Calculated properties

In<sub>2</sub>AuCuTe<sub>4</sub> [I-4] by r²SCAN+rVV10 -> elastic stiffness C11 67.0 GPa, elastic stiffness C12 44.7 GPa, elastic stiffness C13 44.5 GPa, elastic stiffness C33 66.2 GPa, elastic stiffness C44 24.9 GPa, elastic stiffness C66 25.6 GPa
TiV2Mo5 [I4/mmm] by r2SCAN -> elastic stiffness C11 387 GPa, elastic stiffness C12 159 GPa, elastic stiffness C13 159 GPa, elastic stiffness C33 384 GPa, elastic stiffness C44 47.0 GPa, elastic stiffness C66 49.6 GPa
Sr<sub>2</sub>B<sub>2</sub>S<sub>5</sub> [P1] by r²SCAN+rVV10 -> elastic stiffness C44 12.3 GPa, elastic stiffness C55 17.7 GPa, elastic stiffness C66 14.7 GPa, elastic stiffness C14 0.5 GPa, elastic stiffness C15 -8.8 GPa, elastic stiffness C16 -6.4 GPa
ScAsO<sub>3</sub> [C2/c] by r2SCAN -> elastic stiffness C11 169 GPa, elastic stiffness C12 39.2 GPa, elastic stiffness C13 70.0 GPa, elastic stiffness C22 102 GPa, elastic stiffness C23 56.1 GPa, elastic stiffness C33 188 GPa
CoTi<sub>6</sub>Ge<sub>2</sub> [P-62m] by r2SCAN -> elastic stiffness C11 248 GPa, elastic stiffness C12 82.9 GPa, elastic stiffness C13 109 GPa, elastic stiffness C33 166 GPa, elastic stiffness C44 95.8 GPa
Pt<sub>2</sub>Rh<sub>6</sub>Ta [C2/m] by r2SCAN -> elastic stiffness C44 175 GPa, elastic stiffness C55 125 GPa, elastic stiffness C66 173 GPa, elastic stiffness C15 28.1 GPa, elastic stiffness C25 6.1 GPa, elastic stiffness C35 -39.5 GPa
MnCa<sub>4</sub>N<sub>4</sub> [Pnma] by r2SCAN -> elastic stiffness C11 81.4 GPa, elastic stiffness C12 57.2 GPa, elastic stiffness C13 40.9 GPa, elastic stiffness C22 166 GPa, elastic stiffness C23 45.8 GPa, elastic stiffness C33 132 GPa
SnSe<sub>3</sub> [P2<sub>1</sub>/m] by r²SCAN+rVV10 -> elastic stiffness C11 58.5 GPa, elastic stiffness C12 5.1 GPa, elastic stiffness C13 -3.2 GPa, elastic stiffness C22 56.7 GPa, elastic stiffness C23 21.9 GPa, elastic stiffness C33 35.0 GPa
Pt<sub>4</sub>La<sub>3</sub>P<sub>2</sub> [C2/m] by r2SCAN -> elastic stiffness C44 39.0 GPa, elastic stiffness C55 54.2 GPa, elastic stiffness C66 39.2 GPa, elastic stiffness C15 -9.8 GPa, elastic stiffness C25 -27.0 GPa, elastic stiffness C35 -13.9 GPa
ZrZnBa<sub>2</sub>S<sub>5</sub> [Cmc2<sub>1</sub>] by r²SCAN+rVV10 -> elastic stiffness C44 21.2 GPa, elastic stiffness C55 38.0 GPa, elastic stiffness C66 35.0 GPa
CrAuSe<sub>4</sub> [P2/m] by r2SCAN -> elastic stiffness C46 -10.0 GPa
BaZrSb2 [R-3m] by r²SCAN+rVV10 -> elastic stiffness C11 87.7 GPa, elastic stiffness C12 27.0 GPa, elastic stiffness C13 43.0 GPa, elastic stiffness C33 94.4 GPa, elastic stiffness C44 46.5 GPa, elastic stiffness C14 21.9 GPa
Ru<sub>4</sub>Mn<sub>2</sub>BaO<sub>11</sub> [C2/c] by r²SCAN+U -> elastic stiffness C46 -2.3 GPa
LaCu8Al4 [I4/mmm] by r2SCAN -> elastic stiffness C11 208 GPa, elastic stiffness C12 68.5 GPa, elastic stiffness C13 65.1 GPa, elastic stiffness C33 196 GPa, elastic stiffness C44 21.7 GPa, elastic stiffness C66 41.7 GPa
AgZn3F8 [Cm] by r2SCAN -> elastic stiffness C11 74.2 GPa, elastic stiffness C12 35.9 GPa, elastic stiffness C13 22.8 GPa, elastic stiffness C22 116 GPa, elastic stiffness C23 17.7 GPa, elastic stiffness C33 85.5 GPa
Rh<sub>4</sub>FeGe<sub>2</sub> [R-3m] by r2SCAN -> elastic stiffness C11 324 GPa, elastic stiffness C12 148 GPa, elastic stiffness C13 145 GPa, elastic stiffness C33 308 GPa, elastic stiffness C44 79.4 GPa, elastic stiffness C14 7.1 GPa
MgSr<sub>2</sub>As<sub>2</sub> [Cmc2<sub>1</sub>] by r²SCAN+rVV10 -> elastic stiffness C44 25.9 GPa, elastic stiffness C55 36.9 GPa, elastic stiffness C66 34.9 GPa
CoRuAlSi [Pmmm] by r2SCAN -> elastic stiffness C11 401 GPa, elastic stiffness C12 154 GPa, elastic stiffness C13 160 GPa, elastic stiffness C22 435 GPa, elastic stiffness C23 131 GPa, elastic stiffness C33 394 GPa
C<sub>13</sub>H<sub>7</sub>Cl<sub>3</sub>O<sub>3</sub> [P-1] by r²SCAN+rVV10 -> elastic stiffness C44 10.7 GPa, elastic stiffness C55 7.9 GPa, elastic stiffness C66 7.8 GPa, elastic stiffness C14 -0.1 GPa, elastic stiffness C15 1.2 GPa, elastic stiffness C16 -3.3 GPa
Zn<sub>4</sub>Mg<sub>8</sub>Ba [I4/mmm] by r2SCAN -> elastic stiffness C11 98.4 GPa, elastic stiffness C12 14.1 GPa, elastic stiffness C13 20.1 GPa, elastic stiffness C33 89.1 GPa, elastic stiffness C44 22.5 GPa, elastic stiffness C66 33.1 GPa
(C<sub>2</sub>H<sub>6</sub>OS)(CHBr<sub>3</sub>) [Cc] by r²SCAN+rVV10 -> elastic stiffness C46 1.5 GPa
Ir<sub>2</sub>MgB<sub>2</sub> [Fddd] by r2SCAN -> elastic stiffness C44 49.3 GPa, elastic stiffness C55 79.6 GPa, elastic stiffness C66 84.4 GPa
SrBa [P2<sub>1</sub>/m] by r2SCAN -> elastic stiffness C46 -3.5 GPa
Zr10GaSb6 [P-31m] by r2SCAN -> elastic stiffness C11 219 GPa, elastic stiffness C12 86.4 GPa, elastic stiffness C13 57.2 GPa, elastic stiffness C33 233 GPa, elastic stiffness C44 51.3 GPa, elastic stiffness C15 16.0 GPa
Sn<sub>3</sub>CoY<sub>3</sub> [C2/m] by r2SCAN -> elastic stiffness C11 137 GPa, elastic stiffness C12 45.2 GPa, elastic stiffness C13 25.5 GPa, elastic stiffness C22 121 GPa, elastic stiffness C23 66.3 GPa, elastic stiffness C33 132 GPa
GaLa<sub>4</sub>Se<sub>3</sub> [Pm-3m] by r²SCAN+rVV10 -> elastic stiffness C11 167 GPa, elastic stiffness C12 19.2 GPa, elastic stiffness C44 25.0 GPa
PtLaGe [I4<sub>1</sub>md] by r2SCAN -> elastic stiffness C11 151 GPa, elastic stiffness C12 71.0 GPa, elastic stiffness C13 90.1 GPa, elastic stiffness C33 183 GPa, elastic stiffness C44 27.9 GPa, elastic stiffness C66 33.1 GPa
SrCr<sub>2</sub>Se<sub>4</sub>O<sub>12</sub> [P2/m] by r²SCAN+U -> elastic stiffness C11 91.2 GPa, elastic stiffness C12 31.7 GPa, elastic stiffness C13 30.5 GPa, elastic stiffness C22 203 GPa, elastic stiffness C23 33.4 GPa, elastic stiffness C33 91.8 GPa
YSr<sub>4</sub>Te<sub>5</sub> [I4/m] by r²SCAN+rVV10 -> elastic stiffness C16 14.4 GPa
Ga<sub>10</sub>CuLa<sub>2</sub> [I4/mmm] by r2SCAN -> elastic stiffness C11 110 GPa, elastic stiffness C12 72.5 GPa, elastic stiffness C13 45.6 GPa, elastic stiffness C33 158 GPa, elastic stiffness C44 56.9 GPa, elastic stiffness C66 42.7 GPa
AuNiLaSi<sub>2</sub> [I-4m2] by r2SCAN -> elastic stiffness C11 199 GPa, elastic stiffness C12 67.9 GPa, elastic stiffness C13 97.1 GPa, elastic stiffness C33 204 GPa, elastic stiffness C44 76.1 GPa, elastic stiffness C66 50.4 GPa
FeVF6 [R-3] by r²SCAN+U -> elastic stiffness C11 69.9 GPa, elastic stiffness C12 -21.0 GPa, elastic stiffness C13 28.8 GPa, elastic stiffness C33 108 GPa, elastic stiffness C44 60.5 GPa, elastic stiffness C14 -29.5 GPa